Simulation summary

crystal	symmetry	method	result
Ba3FeO5	Fmmm	r2SCAN+U	avg. Bader charge (Ba) 1.56 e; avg. Bader charge (Fe) 1.73 e; avg. Bader charge (O) -1.28 e
PdCr2Ta4Se12	C2/m	r2SCAN+rVV10	avg. Bader charge (Pd) 0.10 e; avg. Bader charge (Cr) 1.02 e; avg. Bader charge (Ta) 1.71 e; avg. Bader charge (Se) -0.75 e
La2O2Te	P63/mmc	r2SCAN meta-GGA	avg. Bader charge (La) 1.99 e; avg. Bader charge (O) -1.38 e; avg. Bader charge (Te) -1.22 e
LaMg2Zn2Sn2	R-3m	r2SCAN meta-GGA	avg. Bader charge (La) 1.36 e; avg. Bader charge (Mg) 1.49 e; avg. Bader charge (Zn) -0.60 e; avg. Bader charge (Sn) -1.57 e
BiHfSe	P3m1	r2SCAN+rVV10	avg. Bader charge (Bi) -0.54 e; avg. Bader charge (Hf) 1.62 e; avg. Bader charge (Se) -1.08 e
KSb4F13	I4/m	r2SCAN+rVV10	avg. Bader charge (K) 0.90 e; avg. Bader charge (Sb) 2.22 e; avg. Bader charge (F) -0.75 e
Ba7GeN6	Pbcn	r2SCAN meta-GGA	avg. Bader charge (Ba) 1.28 e; avg. Bader charge (Ge) 1.74 e; avg. Bader charge (N) -1.78 e
Cr3Fe3SiAs2	P-62m	r2SCAN meta-GGA	avg. Bader charge (Cr) 0.86 e; avg. Bader charge (Fe) 0.07 e; avg. Bader charge (Si) -0.55 e; avg. Bader charge (As) -1.11 e